At the DFT (PBE) level, hexagonal NbSeS in P6$_3$/mmc, No. 194 shows a unit cell volume (12 atoms) of 294.6 Å³ and a volume per atom of 24.55 Å³.
At the r2SCAN meta-GGA level, trigonal NiLi$_2$P$_2$S$_6$ in P312, No. 149 shows a volume of the unit cell (Z = 1) of 206.7 Å³.